According to r2SCAN, Sc8Fe2Zn (space group Imm2) has an electrons per atom (filled shells, Sc 3d) of 1.9, a band centre from the Fermi level (filled shells, Sc 3d) of -1.14 eV, an electrons per atom (filled shells, Fe 3d) of 6.8, a band centre from the Fermi level (filled shells, Fe 3d) of -2.13 eV, an electrons per atom (filled shells, Zn 3d) of 9.9 and a band centre from the Fermi level (filled shells, Zn 3d) of -7.18 eV.

At the r2SCAN level, LaMg7Cu5 (space group Imm2, orthorhombic) shows an electrons per atom (filled shells, La 5d) of 3.2, a band centre from the Fermi level (filled shells, La 5d) of -1.57 eV, an electrons per atom (filled shells, La 4f) of 0.1, a band centre from the Fermi level (filled shells, La 4f) of -1.51 eV, an electrons per atom (filled shells, Cu 3d) of 9.8 and a band centre from the Fermi level (filled shells, Cu 3d) of -2.99 eV.

At the r2SCAN level, BaIr2O6 (space group R3, rhombohedral) shows an electrons per atom (filled shells, Ba 5p) of 5.9, a band centre from the Fermi level (filled shells, Ba 5p) of -12.11 eV, an electrons per atom (filled shells, Ir 5d) of 6.4, a band centre from the Fermi level (filled shells, Ir 5d) of -4.36 eV, an electrons per atom (filled shells, O 2p) of 4.9 and a band centre from the Fermi level (filled shells, O 2p) of -4.20 eV.

According to r2SCAN+rVV10, BaAu2Bi2 (space group I4/mmm, tetragonal) has an electrons per atom (filled shells, Ba 5p) of 6.0, a band centre from the Fermi level (filled shells, Ba 5p) of -13.81 eV, an electrons per atom (filled shells, Au 5d) of 9.7, a band centre from the Fermi level (filled shells, Au 5d) of -4.36 eV, an electrons per atom (filled shells, Bi 6s) of 1.9 and a band centre from the Fermi level (filled shells, Bi 6s) of -10.93 eV.

At the r2SCAN+U level, PbMn3(PO4)3 (space group Imma, orthorhombic) shows an electrons per atom (filled shells, P 3p) of 1.0, a band centre from the valence band top (filled shells, P 3p) of -6.34 eV, an electrons per atom (filled shells, O 2p) of 5.1 and a band centre from the valence band top (filled shells, O 2p) of -4.19 eV.

At the r2SCAN level, RuZnP (space group Pnma, orthorhombic) shows an electrons per atom (filled shells, Ru 4d) of 7.5, a band centre from the Fermi level (filled shells, Ru 4d) of -3.08 eV, an electrons per atom (filled shells, Zn 3d) of 10, a band centre from the Fermi level (filled shells, Zn 3d) of -7.83 eV, an electrons per atom (filled shells, P 3p) of 3.7 and a band centre from the Fermi level (filled shells, P 3p) of -5.24 eV.

At the r2SCAN level, BaLaMg2In2 (space group P-3m1, trigonal) shows an electrons per atom (filled shells, In 5s) of 1.4, a band centre from the Fermi level (filled shells, In 5s) of -5.40 eV, an electrons per atom (filled shells, In 5p) of 3.1 and a band centre from the Fermi level (filled shells, In 5p) of -1.32 eV.

According to r2SCAN+rVV10, PdNTe (space group P21/c, monoclinic) has an electrons per atom (filled shells, Te 5p) of 4.0 and a band centre from the Fermi level (filled shells, Te 5p) of -3.85 eV.

According to r2SCAN, K3LiPb3O8 (space group R-3m, rhombohedral) has an electrons per atom (filled shells, O 2p) of 5.0 and a band centre from the valence band top (filled shells, O 2p) of -1.46 eV.

At the r2SCAN level, Sc3TiAl8 (space group R3m, rhombohedral) shows an electrons per atom (filled shells, Sc 3d) of 1.9, a band centre from the Fermi level (filled shells, Sc 3d) of -1.50 eV, an electrons per atom (filled shells, Ti 3d) of 2.9, a band centre from the Fermi level (filled shells, Ti 3d) of -1.14 eV, an electrons per atom (filled shells, Al 3p) of 2.4 and a band centre from the Fermi level (filled shells, Al 3p) of -3.56 eV.

At the r2SCAN level, Fe4Ni7Pd (space group P-1, triclinic) shows an electrons per atom (filled shells, Fe 3d) of 6.6, a band centre from the Fermi level (filled shells, Fe 3d) of -3.35 eV, an electrons per atom (filled shells, Ni 3d) of 8.8, a band centre from the Fermi level (filled shells, Ni 3d) of -2.29 eV, an electrons per atom (filled shells, Pd 4d) of 9.3 and a band centre from the Fermi level (filled shells, Pd 4d) of -3.92 eV.

According to r2SCAN, Y6CO2N2 (space group C2/m, monoclinic) has an electrons per atom (filled shells, N 2p) of 4.1 and a band centre from the Fermi level (filled shells, N 2p) of -3.75 eV.